First-principles data

Formula; Symmetry; Functional; Orbital magnetic moment of the most magnetic atom (r2SCAN) [Bohr magnetons]
Fe5B2S; I4/mcm; r2SCAN with spin-orbit coupling in second variation; 0.039
Fe4Co4C; I4/mmm; r2SCAN with spin-orbit coupling in second variation; 0.058